First-principles data

Na3VO4 (space group No. 114) by a learned potential, harmonic, at constant volume, on a structure that the potential relaxed and DFT didn't → harmonic heat capacity at 298 K by a learned potential 158.4 J/(mol K) [lab value: Na3VO4 (phase not stated): heat capacity = 164.85 J/(mol K) (298 K)]
NbBi4 (space group No. 124) by a learned potential, harmonic, at constant volume, on a structure that the potential relaxed and DFT didn't → harmonic heat capacity at 298 K by a learned potential 122.5 J/(mol K)
YNi2Zn3 (space group No. 191), element: Y by a learned potential, harmonic, at constant volume, on a structure that the potential relaxed and DFT didn't → harmonic heat capacity at 298 K by a learned potential 142.2 J/(mol K)
YTiNbO6 (space group No. 14) by a learned potential, harmonic, at constant volume, on a structure that the potential relaxed and DFT didn't → harmonic heat capacity at 298 K by a learned potential 167.4 J/(mol K)
InSiI5 (space group C2/c) by PET-MAD, harmonic, at constant volume, on a structure that the potential relaxed and DFT didn't → harmonic heat capacity at 298 K by a learned potential 166.6 J/(mol K)
Ti3N2H (space group No. 160) by a learned potential, harmonic, at constant volume, on a structure that the potential relaxed and DFT didn't → harmonic heat capacity at 298 K by a learned potential 93.6 J/(mol K)
LiSn3 (space group No. 221) by a learned potential, harmonic, at constant volume, on a structure that the potential relaxed and DFT didn't → harmonic heat capacity at 298 K by a learned potential 97.2 J/(mol K)
K2S (space group No. 225), element: K by a learned potential, harmonic, at constant volume, on a structure that the potential relaxed and DFT didn't → harmonic heat capacity at 298 K by a learned potential 72.0 J/(mol K) [lab value: heat capacity = 74.68 J/(mol K) (298.15 K)]
CsLa2CuSe4 (space group No. 63), element: Cu by a learned potential, harmonic, at constant volume, on a structure that the potential relaxed and DFT didn't → harmonic heat capacity at 298 K by a learned potential 193.6 J/(mol K)
CaMg4Ag2Ge2 (space group P4/mmm), element: Ca by a learned potential, harmonic, at constant volume, on a structure that the potential relaxed and DFT didn't → harmonic heat capacity at 298 K by a learned potential 211.5 J/(mol K)
LaIr5Ge3 (space group No. 62), element: Ge by a learned potential, harmonic, at constant volume, on a structure that the potential relaxed and DFT didn't → harmonic heat capacity at 298 K by a learned potential 213.3 J/(mol K)
Sr4Cu8P15 (space group No. 15), element: Sr by a learned potential, harmonic, at constant volume, on a structure that the potential relaxed and DFT didn't → harmonic heat capacity at 298 K by a learned potential 602 J/(mol K)